## MgZn₁₁Ga (C2/m, monoclinic)
r²SCAN results
avg. Bader charge (Mg): 1.62 e
avg. Bader charge (Zn): -0.12 e
avg. Bader charge (Ga): -0.26 e

## LaYS₂ (R3̄m, rhombohedral)
r²SCAN results
avg. Bader charge (La): 1.47 e
avg. Bader charge (Y): 1.81 e
avg. Bader charge (S): -1.64 e

## Mg₂CoRhAs₂ (Ibam, orthorhombic)
r²SCAN results
avg. Bader charge (Mg): 1.62 e
avg. Bader charge (Co): -0.07 e
avg. Bader charge (Rh): -0.81 e
avg. Bader charge (As): -1.18 e

## Ca4MgAg3 (P4/mmm)
r²SCAN results
avg. Bader charge (Ca): 1.30 e
avg. Bader charge (Mg): -0.57 e
avg. Bader charge (Ag): -1.54 e

## BaMgMo₂O₈ (P3̄m1, trigonal)
r²SCAN results
avg. Bader charge (Ba): 1.68 e
avg. Bader charge (Mg): 1.78 e
avg. Bader charge (Mo): 2.72 e
avg. Bader charge (O): -1.11 e

## ScGa3N4 (Cm)
r²SCAN results
avg. Bader charge (Sc): 1.88 e
avg. Bader charge (Ga): 1.63 e
avg. Bader charge (N): -1.69 e

## NaAcMo₂O₈ (I4̄, tetragonal)
r²SCAN results
avg. Bader charge (Na): 0.91 e
avg. Bader charge (Ac): 2.42 e
avg. Bader charge (Mo): 2.75 e
avg. Bader charge (O): -1.10 e

## NaTaOCl4 (C2)
r2SCAN+rVV10 results
avg. Bader charge (Na): 0.91 e
avg. Bader charge (Ta): 2.79 e
avg. Bader charge (O): -1.18 e
avg. Bader charge (Cl): -0.63 e

## ordered Hf₀.₅Ti₀.₅Ni (R3̄m, rhombohedral)
r²SCAN results
avg. Bader charge (Hf): 1.51 e
avg. Bader charge (Ti): 1.30 e
avg. Bader charge (Ni): -1.40 e

## VI₃ (C2/c, monoclinic)
r2SCAN+U+rVV10 results
avg. Bader charge (V): 1.42 e
avg. Bader charge (I): -0.47 e

## CaLaB5O10 (P21/c)
r²SCAN results
avg. Bader charge (Ca): 1.63 e
avg. Bader charge (La): 2.29 e
avg. Bader charge (B): 2.43 e
avg. Bader charge (O): -1.61 e

## Sc₅RuCu₄ (P4/mmm, tetragonal)
r²SCAN results
avg. Bader charge (Sc): 1.49 e
avg. Bader charge (Ru): -1.75 e
avg. Bader charge (Cu): -1.43 e

## Rb2CaThSe4 (P2/m)
r2SCAN+rVV10 results
avg. Bader charge (Rb): 0.79 e
avg. Bader charge (Ca): 1.51 e
avg. Bader charge (Th): 2.26 e
avg. Bader charge (Se): -1.34 e

## K₂MoI₄O₁₄ (C2/c, monoclinic)
r²SCAN results
avg. Bader charge (K): 0.89 e
avg. Bader charge (Mo): 2.79 e
avg. Bader charge (I): 2.71 e
avg. Bader charge (O): -1.10 e

## K₂Ag₂ThS₄ (C2/m, monoclinic)
r2SCAN+rVV10 results
avg. Bader charge (K): 0.82 e
avg. Bader charge (Ag): 0.28 e
avg. Bader charge (Th): 2.32 e
avg. Bader charge (S): -1.13 e

## ordered Ba₀.₂₅Ca₀.₇₅F₂ (Pm3̄m, cubic)
r²SCAN results
avg. Bader charge (Ba): 1.69 e
avg. Bader charge (Ca): 1.71 e
avg. Bader charge (F): -0.85 e

## LuPu₂O₄ (Fd3̄m, cubic)
r2SCAN+U results
avg. Bader charge (Lu): 2.11 e
avg. Bader charge (Pu): 1.78 e
avg. Bader charge (O): -1.42 e

## Ba₅Pd₂AlO₁₁ (Pnma, orthorhombic)
r²SCAN results
avg. Bader charge (Ba): 1.59 e
avg. Bader charge (Pd): 1.49 e
avg. Bader charge (Al): 2.54 e
avg. Bader charge (O): -1.22 e

## LuRhO3 (Pnma)
r²SCAN results
avg. Bader charge (Lu): 2.22 e
avg. Bader charge (Rh): 1.31 e
avg. Bader charge (O): -1.17 e

## Ba₇SbSe₅ (Cmcm, orthorhombic)
r2SCAN+rVV10 results
avg. Bader charge (Ba): 1.34 e
avg. Bader charge (Sb): -1.91 e
avg. Bader charge (Se): -1.46 e

## Au₂CuAl (Cm, monoclinic)
r²SCAN results
avg. Bader charge (Au): -0.96 e
avg. Bader charge (Cu): 0.07 e
avg. Bader charge (Al): 1.85 e

## C₁₂H₈AgAsF₆N₄S (P1̄, triclinic)
r2SCAN+rVV10 results
avg. Bader charge (Ag): 0.69 e
avg. Bader charge (C): 0.25 e
avg. Bader charge (As): 3.26 e
avg. Bader charge (N): -0.99 e
avg. Bader charge (H): 0.11 e
avg. Bader charge (S): 0.45 e

## HfNb₂Te₂ (I4/mmm, tetragonal)
r2SCAN+rVV10 results
avg. Bader charge (Hf): 0.96 e
avg. Bader charge (Nb): 0.31 e
avg. Bader charge (Te): -0.79 e

## ordered Sr₀.₅Ca₀.₅AlSiN₃ (P1, triclinic)
r²SCAN results
avg. Bader charge (Sr): 1.49 e
avg. Bader charge (Ca): 1.51 e
avg. Bader charge (Al): 2.49 e
avg. Bader charge (Si): 3.16 e
avg. Bader charge (N): -2.38 e

## LaYNi₂ (Amm2, orthorhombic)
r²SCAN results
avg. Bader charge (La): 1.11 e
avg. Bader charge (Y): 1.49 e
avg. Bader charge (Ni): -1.30 e

## Ba₂Ca₃Sb₄ (P2₁/c, monoclinic)
r2SCAN+rVV10 results
avg. Bader charge (Ba): 1.25 e
avg. Bader charge (Ca): 1.38 e
avg. Bader charge (Sb): -1.66 e

## Pb(OH)Cl (Pnma, orthorhombic)
r²SCAN results
avg. Bader charge (Pb): 1.41 e
avg. Bader charge (O): -1.23 e
avg. Bader charge (H): 0.57 e
avg. Bader charge (Cl): -0.74 e

## Ba₃IrIn (P2₁/c, monoclinic)
r²SCAN results
avg. Bader charge (Ba): 0.99 e
avg. Bader charge (Ir): -1.46 e
avg. Bader charge (In): -1.52 e

## Sr₂Pd₆P (C2/m, monoclinic)
r²SCAN results
avg. Bader charge (Sr): 1.35 e
avg. Bader charge (Pd): -0.42 e
avg. Bader charge (P): -0.15 e

## CsPtAtO₆ (P312, trigonal)
r²SCAN results
avg. Bader charge (Cs): 0.93 e
avg. Bader charge (Pt): 1.75 e
avg. Bader charge (At): 3.05 e
avg. Bader charge (O): -0.96 e

## Y₂Hf₄In₃N₃ (C2/c, monoclinic)
r²SCAN results
avg. Bader charge (Y): 1.61 e
avg. Bader charge (Hf): 1.50 e
avg. Bader charge (In): -1.06 e
avg. Bader charge (N): -2.02 e

## SrCaBi₃ (Pnna, orthorhombic)
r2SCAN+rVV10 results
avg. Bader charge (Sr): 1.37 e
avg. Bader charge (Ca): 1.39 e
avg. Bader charge (Bi): -0.92 e